Calculated properties

HSE06 with spin–orbit coupling predicts that electron carriers in silver tetrachloroaurate (AgAuCl4) in C2/c has a maximum S²σ/τ at 300 K of 5.2 ×10¹⁰ W/(m K² s), a maximum S²σ/τ at 600 K of 11 ×10¹⁰ W/(m K² s) and a maximum S²σ/τ at 900 K of 15 ×10¹⁰ W/(m K² s).
r2SCAN shifted to the HSE06 gap predicts that Ra3Si6O12N2 in P-3 has an ordinary refractive index at 589 nm of 1.72 and a refractive index along the c axis at 589 nm of 1.73.